Computed values

* I4/mmm NbPd3(112) on P-3m1 CaMg2Sb2(0001), fit 3: r2SCAN+rVV10 shortest interatomic distance across the interface 2.60 Å, interface dipole (ID) 1.79 eV
* orthorhombic YCuS2(001) with a rhombohedral Pt2Te3(0001) overlayer: r2SCAN+rVV10 shortest interatomic distance across the interface 2.55 Å, interface dipole (ID) -0.26 eV
* Pnma PbCl2(100) on Fddd BaAu2P4(001): r2SCAN+rVV10 shortest interatomic distance across the interface 2.85 Å
* I4/mcm W5Si3(101) on C2/c Ta2O5(100): r2SCAN+rVV10 shortest interatomic distance across the interface 1.76 Å, interface dipole (ID) -0.27 eV
* cubic CdS(110) with a cubic ScAl3(110) overlayer: r2SCAN+rVV10 shortest interatomic distance across the interface 2.59 Å, interface dipole (ID) -0.979 eV
* trigonal SiO2(10-11) with a cubic PbF2(110) overlayer, fit 2: r2SCAN+rVV10 shortest interatomic distance across the interface 1.59 Å
* tetragonal Cu2CdSiTe4(001) with a hexagonal Ti2GaN(10-11) overlayer: r2SCAN+rVV10 shortest interatomic distance across the interface 2.51 Å, interface dipole (ID) -0.31 eV
* trigonal GeO2(10-11) with a cubic NiAl(110) overlayer: r2SCAN+rVV10 shortest interatomic distance across the interface 1.80 Å
* hexagonal ScAl3C3(0001) with a tetragonal TiAl(101) overlayer: r2SCAN+rVV10 shortest interatomic distance across the interface 2.85 Å, interface dipole (ID) 2.03 eV
* cubic La2Hf2O7(110) with a cubic LuRh2(110) overlayer: r2SCAN+rVV10 shortest interatomic distance across the interface 2.10 Å, interface dipole (ID) 1.20 eV
* hexagonal Ti(0001) with a cubic Ni(111) overlayer: r2SCAN+rVV10 shortest interatomic distance across the interface 2.27 Å
* cubic CrN(100) with a tetragonal InGaAs2(001) [zincblende (100)] overlayer: r2SCAN+rVV10 shortest interatomic distance across the interface 1.98 Å
* rhombohedral BiAlO3(11-20) with a tetragonal IrO2(100) overlayer: r2SCAN+rVV10 shortest interatomic distance across the interface 1.90 Å
* orthorhombic AlInN2(100) [wurtzite (11-20)] with a hexagonal Ti2AlN(0001) overlayer: r2SCAN+rVV10 shortest interatomic distance across the interface 1.89 Å, interface dipole (ID) 1.47 eV
* cubic Rb2TeCl6(111) with a tetragonal CoSn2(100) overlayer: r2SCAN+rVV10 shortest interatomic distance across the interface 3.50 Å, interface dipole (ID) 0.28 eV
* I4/mmm MoSi2(110) on P63mc ZnS(0001)A [4H polytype]: r2SCAN+rVV10 shortest interatomic distance across the interface 2.18 Å, interface dipole (ID) -1.61 eV